Computed values

A neutral Si-site vacancy in tetragonal Cu2LuSi2 [I4/mmm, tetragonal] (25-atom cell, from the pure elements) was studied in r2SCAN-L (remark: doubtful: it includes the strain energy of another functional's geometry), where its E_form equals 1.72 eV.
A neutral Ti interstitial in HfTi3O8 [Cm] (36-atom cell, from the pure elements) was studied in PBEsol, where its E_form equals -0.46 eV.
Within PET-OMat-S (machine-learned potential), a neutral Mo vacancy (next to 6 Al and 6 Pt) in NbMo2Pt4Al4 [Cm] (33-atom cell, from the pure elements) is found to have an E_form of 0.59 eV.
A neutral In interstitial in InAl5PAs5 [P1] (36-atom cell, from the pure elements) was studied in PBEsol (remark: doubtful), where its E_form equals 3.79 eV.
Within mBEEF, a neutral Ge-site vacancy (next to 3 Te) in rhombohedral Bi2Ge2STe4 [R3m, rhombohedral] (36-atom cell, from the pure elements) (remark: doubtful: it includes the strain energy of another functional's geometry) is found to have an E_form of 0.51 eV.
A neutral Hf-on-Zr antisite defect in monoclinic ordered CaHf0.5Zr0.5Sb2 [P2/m, monoclinic] (32-atom cell, from the pure elements) was studied in HSE06 (remark: doubtful: it includes the strain energy of another functional's geometry), where its E_form equals 0.30 eV.
A neutral C vacancy in Ta2CN [P-3m1] (32-atom cell, from the pure elements) was studied in HSE06 (remark: doubtful: it includes the strain energy of another functional's geometry), where its E_form equals 1.60 eV.
Within SCAN+rVV10, a neutral Ba-site vacancy (3-fold site) in rhombohedral Ba4BrHN2 [R-3m, rhombohedral] (32-atom cell, from the pure elements) (remark: doubtful: it includes the strain energy of another functional's geometry) is found to have an E_form of 3.94 eV.